formula; symmetry; experiment; method; remark; result
FeTh2S5; C2/c; -; DFT (r2SCAN); -; "bulk over shear modulus 2.48; longitudinal sound speed 4.57 km/s; transverse sound speed 2.34 km/s; mean sound speed 2.62 km/s; Debye temperature 280 K; minimum lattice thermal conductivity 0.66 W/(m K)"
Cu3Sn(001) [Pmmn] on BaZrO3(100) [Pm-3m]; -; -; r2SCAN+rVV10; this method failed a lab check: work of separation; work of separation 1.00 J/m²
TiGe; Pnma, No. 62; -; r2SCAN+D3(BJ)-ATM; -; computed band gap 0.00 eV
Sc2B3C2; Cmmm, No. 65; -; DFT (r2SCAN); -; "interband ε2 (0.5 eV) 15; interband ε2 (0.75 eV) 11; interband ε2 (1 eV) 12; interband ε2 (1.25 eV) 10; interband ε2 (1.5 eV) 10; interband ε2 (2 eV) 8.3"
mullite-type NdMn2O5; -; -; r2SCAN+U; -; net moment without 4f moments 0.00 μB per formula unit
TaNi4Zn3; P4/mmm, No. 123; -; DFT (r2SCAN); -; resistivity times mean free path along worst axis 10.5 ×10⁻¹⁶ Ω m²
Ca6AlN5; P63/mcm, No. 193; -; DFT (r2SCAN); -; "electron Frohlich coupling 1.25; electron polaron binding 71 meV; electron polaron mass 0.48 m_e; hole Frohlich coupling 2.91; hole polaron binding 171 meV; hole polaron mass 3.7 m_e"
C39H31NO4S; P1, No. 1; -; r2SCAN+rVV10; -; "nearest neighbours (C–H) 1.08 Å; nearest neighbours (C–O) 1.21 Å; nearest neighbours (C–C) 1.34 Å; nearest neighbours (O–S) 1.44 Å; nearest neighbours (C–N) 1.47 Å"
Hg3CdSe4; Pmn21; -; r2SCAN with spin–orbit coupling; The undoped crystal's own electrons and holes change the coefficient by 10 μV/K or more up to 10¹⁹ per cm³ at 300 K, up to 10²⁰ at 600 K and up to 10²⁰ at 900 K, and the second set's often at heavier doping and lower temperature too. Those values, of which some even have their sign reversed, hang on the gap, and on giving electrons and holes the same relaxation time. r2SCAN can close a real gap. HSE06 gives these bands a gap of 0.21 eV; "undoped conductivity over relaxation time (c, 300 K) 0.54 ×10¹⁸ per Ω m s; undoped conductivity over relaxation time (c, 600 K) 1.6 ×10¹⁸ per Ω m s; undoped conductivity over relaxation time (c, 900 K) 2.9 ×10¹⁸ per Ω m s"
U2Co3Ge; P63/mmc, No. 194; -; DFT (r2SCAN); without LO-TO splitting; top optical phonon 322 cm⁻¹
SrYAgTeSe2; Cmcm; -; r2SCAN+rVV10; -; "energy above hull 77 meV/atom; cohesive energy 4.51 eV/atom; density 5.69 g/cm³; formation energy with spin-orbit coupling -1.611 eV/atom"
Ti4AuAl3; P4/mmm, No. 123; -; DFT (r2SCAN); -; density of states within about 0.2 eV of the Fermi level 0.841 states/eV per atom
YUS3; Pnma; -; DFT (r2SCAN); -; "nearest neighbours (Y–S) 2.74 Å; nearest neighbours (U–S) 2.79 Å"
hafnium(IV) oxide (HfO2); Pca21, No. 29; "HfO2 (monoclinic, P21/c): formation enthalpy -1144 kJ/mol; HfO2 (phase not stated): cohesive energy 7.815 eV per atom (heats of formation); HfO2 (tetragonal, P42/nmc): density 10010 kg/m³"; DFT (r2SCAN); -; "energy above hull 20 meV/atom; cohesive energy 7.80 eV/atom; density 10.47 g/cm³; formation energy with spin-orbit coupling -3.776 eV/atom"
Ru2NbGe; I4/mmm; -; DFT (r2SCAN); -; "shear modulus 83 GPa; Young's modulus 224 GPa"
NbInSn; Cmcm; -; hybrid DFT (HSE06); -; density of states within about 0.2 eV of the Fermi level 0.249 states/eV per atom